DFT results

At the RPBE level, polar orthorhombic ZrO₂(100) (slab thickness = 13.3 Å) shows a surface electron affinity of 3.3 eV. Experiment gives ZrO2 (phase not stated) a surface electron affinity of 2.5 eV.

At the r2SCAN, from the Fermi surface level, CrB-type YSi (space group Cmcm) shows a mean plasma frequency of 3.83 eV.

According to r2SCAN, SrSc₂S₄ (space group P2/m) has a computed least direct gap of 1.48 eV.

At the r2SCAN level, LiCo₂O₄ (space group P2/m) (remark: the magnetic order is undecided) shows a magnetisation of 0.00 T and a size of the spin polarisation at Fermi level of 0.0 %.